{"compound": "monoclinic SrNi2F8", "space_group": "C2", "method": "r2SCAN+U", "C11 [GPa]": 93.8, "C12 [GPa]": 18.4, "C13 [GPa]": 39.8, "C22 [GPa]": 76.1, "C23 [GPa]": 36.7, "C33 [GPa]": 79.7}
{"compound": "hexagonal ZrAuAl", "space_group": "P63mc", "method": "DFT (r2SCAN)", "Zr-4d N(EF) per eV per Zr atom": 0.56, "Au-5d N(EF) per eV per Au atom": 0.082, "Al-3p N(EF) per eV per Al atom": 0.11}
{"compound": "orthorhombic Sr2Ta2O7", "space_group": "Cmcm", "method": "DFT (r2SCAN)", "C11 [GPa]": 362, "C12 [GPa]": 76.2, "C13 [GPa]": 112, "C22 [GPa]": 190, "C23 [GPa]": 68.0, "C33 [GPa]": 261}
{"compound": "orthorhombic LaNi2As2", "space_group": "Fmmm", "method": "r2SCAN+rVV10", "mean atomic volume [Å³ per atom]": 17.0}
{"compound": "monoclinic Ba2LaWO6", "space_group": "P21/c", "method": "r2SCAN+U", "mass per unit volume [g/cm^3]": 7.17}
{"compound": "Ce(AsO4)Br", "space_group": "C2/m", "method": "DFT (r2SCAN)", "ΔHf [eV atom⁻¹]": -2.19}
{"compound": "orthorhombic K2TlCl3", "space_group": "Immm", "method": "hybrid DFT (HSE06)", "theoretical bandgap energy [eV]": 4.91}
{"compound": "monoclinic Ga3AsSe3", "space_group": "Cm", "system": "free carriers (electrons)", "method": "r2SCAN+SOC", "remark": "The undoped crystal's own electrons and holes change the coefficient by 10 μV/K or more up to 10¹⁸ per cm³ at 900 K, and the second set's often at heavier doping and lower temperature too. Those values hang on the gap, and on giving electrons and holes the same relaxation time. r2SCAN usually makes a gap too narrow. HSE06 gives these bands a gap of 1.31 eV", "Seebeck coefficient at 600 K and a carrier concentration of 1e+18 cm⁻³ [uV/K]": -344, "Seebeck coefficient at 600 K and a carrier concentration of 1e+19 cm⁻³ [uV/K]": -172, "Seebeck coefficient at 600 K and a carrier concentration of 1e+20 cm⁻³ [uV/K]": -104}
{"compound": "La2GaAl2Ge", "space_group": "P-6m2", "method": "DFT (r2SCAN)", "ΔHf [eV atom⁻¹]": -0.75}
{"compound": "monoclinic IrPd3Ni", "space_group": "Cm", "method": "DFT (LDA)", "net spin moment [Bohr magnetons per atom]": 0.00}
{"compound": "orthorhombic Hg2CdS3", "space_group": "Cmc21", "method": "r2SCAN+rVV10", "CBM effective mass [mₑ]": 0.07}
{"compound": "orthorhombic CsPbBr2Cl", "space_group": "Cmcm", "method": "r2SCAN+rVV10 shifted to the HSE06 gap", "direct absorption edge (α = 1 μm⁻¹) [eV]": 3.99, "theoretical absorption onset relative to the band gap [eV]": 0.15, "direct absorption edge (α = 10 μm⁻¹) [eV]": 4.34, "α_direct at λ = 589 nm [per μm]": 0.00, "photovoltaic efficiency limit of a 0.5 μm film from direct optical transitions [%]": 0.0}